LiBaTe₂ (space group P4/nmm, tetragonal) by r²SCAN+rVV10 -> interband ε2 at 3 eV 1.5, interband ε2 at 5 eV 9.4
Pt₈Zn₂Ga (space group C2/m, monoclinic) by DFT-r2SCAN -> interband ε2 at 0.5 eV 97, interband ε2 at 0.75 eV 63, interband ε2 at 1 eV 50, interband ε2 at 1.25 eV 44, interband ε2 at 1.5 eV 37, interband ε2 at 2 eV 27
Ti5NbRh4 (space group P4/mmm) by DFT-r2SCAN -> interband ε2 at 0.5 eV 91, interband ε2 at 0.75 eV 55, interband ε2 at 1 eV 44, interband ε2 at 1.25 eV 33, interband ε2 at 1.5 eV 24, interband ε2 at 2 eV 17
Mg₆Ag₅Zn (space group P2/m, monoclinic) by DFT-r2SCAN -> interband ε2 at 3 eV 3.5, interband ε2 at 5 eV 2.1